Computed values

Crystal & Symmetry & Theory & Result \\
\hline
Y2IrNiB2N2 & P-4m2 & TPSS & unit-cell volume (8 atoms) 96.47 Å³ \\
KSr₇V₄O₁₆TeI & #8 & r²SCAN & cell volume 1118 Å³; number of atoms in the cell 60 \\
lithium silver chloride Li₄AgCl₅ & #166 & LDA & unit cell volume (hexagonal axes) 492.7 Å³; number of atoms in the cell 30; volume per atom 16.42 Å³ \\
La-Al compound LaAl₃ & #59 & r2SCAN+SOC & unit cell volume (8 atoms) 177.6 Å³ \\
Mn₂Fe₂SiP & #174 & r²SCAN & unit-cell volume (18 atoms) 210.2 Å³ \\
cesium zinc lead chloride Cs₂ZnPbCl₆ & #225 & r2SCAN50 & cell volume (40 atoms) 1186 Å³ \\
zinc-blende InP & F-43m & LDA & cell volume (Z = 4) 197.1 Å³; volume per atom 24.64 Å³ \\
Cs₅SeI₃ & #123 & r2SCAN+rVV10 & cell volume 868.0 Å³; number of formula units Z 2; volume per atom 48.22 Å³ \\
titanium vanadium oxide TiVO₄ & #12 & r²SCAN & volume of the unit cell 280.1 Å³; number of atoms in the cell 24 \\
CaO₆Cl₂ & #15 & r²SCAN & conventional cell volume 507.9 Å³; number of formula units Z 4 \\
strontium lanthanum germanide SrLaGe & #62 & r²SCAN & unit cell volume (12 atoms) 389.0 Å³; volume per atom 32.42 Å³ \\
rubidium scandium hafnium nitride RbSc₂Hf₅N₈ & #194 & r²SCAN & unit-cell volume (Z = 2) 401.9 Å³; volume per atom 12.56 Å³ \\
europium silver silicide Eu₂Ag₃Si₅ & #72 & PBE+U & conventional cell volume 802.4 Å³; number of formula units Z 4; volume per atom 20.06 Å³ \\
Sr-Ni-Cu compound Sr₂NiCu & #160 & MACE-MPA-0 (machine-learned potential) & cell volume (hexagonal axes) 367.3 Å³; number of formula units Z 3 \\
yttrium copper aluminum germanide YCuAl₄Ge₂ & #166 & r²SCAN & unit cell volume (hexagonal axes, Z = 3) 449.9 Å³ \\
Ti2Ta2CuGe & F222 & r²SCAN & conventional cell volume (24 atoms) 384.5 Å³ \\